First-principles data

[DFT-PBE] PbHfO3 in P4mm: unit cell volume (Z = 1) = 72.57 Å³, volume per atom = 14.51 Å³
[DFT-PBEsol] KAcPb₂Se₄ (potassium actinium lead selenide) in I4/mmm: unit cell volume (Z = 2) = 481.2 Å³, volume per atom = 30.08 Å³
[SevenNet-l3i5+D3(BJ) (machine-learned potential)] Sr₂TiHfO₆ (strontium titanium hafnium oxide) in I4/m: unit cell volume = 256.6 Å³, number of formula units Z = 2
[DFT-PBEsol] BV2 in P-3m1: unit cell volume = 33.23 Å³, number of atoms in the cell = 3
[optB88-vdW] Sr₂Cu₃Ge (strontium copper germanide) in R3̄m: unit cell volume (hexagonal axes, 18 atoms) = 363.4 Å³
[DFT-r2SCAN] ScRu₃Au intermetallic in P2₁/c: unit cell volume = 1254 Å³, number of formula units Z = 16
[r2SCAN+rVV10] Mo₅P₃ (molybdenum phosphide) in Pmm2: unit cell volume = 1170 Å³, number of formula units Z = 10
[PET-OMat-S (machine-learned potential)] Pt₃Sn intermetallic in R3̄m: unit cell volume (hexagonal axes) = 200.7 Å³, number of formula units Z = 3, volume per atom = 16.72 Å³
[DFT-PBEsol] Hf₂Au₃In₃ intermetallic in Amm2: unit cell volume = 311.2 Å³, number of atoms in the cell = 16
[r2SCAN+D3(BJ)] SnPt₂Se₆ (tin platinum selenide) in R3̄: unit cell volume (hexagonal axes, Z = 3) = 628.7 Å³
[r2SCAN+D3(BJ)] VSn₄S₁₀ (vanadium tin sulfide) in P3̄m1: unit cell volume = 329.1 Å³, number of formula units Z = 1
[r2SCAN+rVV10] Bi3SiS6 in Cmc21: unit cell volume (40 atoms) = 988.4 Å³
[DFT-PBE] Pb4S3Te in C2/m: unit cell volume = 464.4 Å³, number of formula units Z = 2
[DFT-r2SCAN] LiNbO3 in Cmme: unit cell volume = 369.4 Å³, number of atoms in the cell = 20
[PET-MAD-S 1.6 (machine-learned potential)] Ag2GeS2Te in Cmc21: unit cell volume (Z = 4) = 607.4 Å³, volume per atom = 25.31 Å³
[MACE-MPA-0 (machine-learned potential)] LaIn₃ intermetallic in I4/mmm: unit cell volume = 224.5 Å³, number of formula units Z = 2
[optB88-vdW] zinc blende titanium monocarbide in F4̄3m: unit cell volume = 105.7 Å³, number of formula units Z = 4
[DFT-r2SCAN] Ca₃EuSn₈ intermetallic in P3̄m1: unit cell volume = 368.1 Å³, number of formula units Z = 1
[PET-MAD-S 1.6 (machine-learned potential)] Zr3SiO8 in I-42m: unit cell volume = 258.0 Å³, number of formula units Z = 2
[DFT-PBEsol] TlMgInI₂Br₄ in C2: unit cell volume = 629.0 Å³, number of formula units Z = 2, volume per atom = 34.95 Å³
[PET-OMat-S (machine-learned potential)] Mg2Sc2Cu in I4/mmm: unit cell volume = 209.0 Å³, number of atoms in the cell = 10
[DFT-PBEsol] Mg₄MnSTe₄ in I4̄: unit cell volume = 603.8 Å³, number of formula units Z = 2, volume per atom = 30.19 Å³
[DFT-PBE] Mg2Zr3Zn4 in I4/mmm: unit cell volume (Z = 2) = 339.1 Å³, volume per atom = 18.84 Å³
[r2SCAN+rVV10] In₁₆As₁₅N in I4̄3m: unit cell volume = 1735 Å³, number of atoms in the cell = 64, volume per atom = 27.11 Å³
[DFT-PBEsol] MgY₂O₄ (magnesium yttrium oxide) in I4/mmm: unit cell volume = 164.6 Å³, number of atoms in the cell = 14
[DFT-r2SCAN] Hf2PtCu in P21/m: unit cell volume = 142.7 Å³, number of atoms in the cell = 8
[MACE-MPA-0 (machine-learned potential)] Ga4HfO8 in C2/m: unit cell volume = 316.4 Å³, number of atoms in the cell = 26, volume per atom = 12.17 Å³
[PBE+D3(BJ)] VSnS₄ (vanadium tin sulfide) in P3m1: unit cell volume = 119.0 Å³, number of atoms in the cell = 6, volume per atom = 19.84 Å³
[PBE+U] LiMnF4 in Pbcn: unit cell volume (Z = 4) = 267.1 Å³, volume per atom = 11.13 Å³
[rigid-ion Morse (force field)] Ba₂TiSnO₆ (barium titanium tin oxide) in P4/mmm: unit cell volume (Z = 1) = 134.2 Å³
[DFT-r2SCAN] OsO₂ (osmium(IV) oxide) in C2/m: unit cell volume = 315.9 Å³, number of atoms in the cell = 30
[B3LYP+SOC] BaSrN₆Cl₂ in Pm: unit cell volume = 192.1 Å³, number of atoms in the cell = 10